When Mg2ZnHgTe4 (Aem2) is calculated with PET-MAD-S 1.6 (machine-learned potential), the transverse sound velocity vt of the polycrystalline aggregate is 1.713 km/s and the Debye temperature (elastic) is 178.7 K.